First-principles data

Bi₃Y₆Sb₂Te (C2/m) was studied in r2SCAN+rVV10, where its N_5p(EF) of Te in states/(eV·Te atom) equals 0.041. YFe2Ge2 (I4/mmm) was studied in r²SCAN, where its N_4d(EF) of Y in states/(eV·Y atom) equals 0.35, its N_3d(EF) of Fe in states/(eV·Fe atom) equals 0.41, its N_4s(EF) of Ge in states/(eV·Ge atom) equals 0.015 and its N_4p(EF) of Ge in states/(eV·Ge atom) equals 0.16.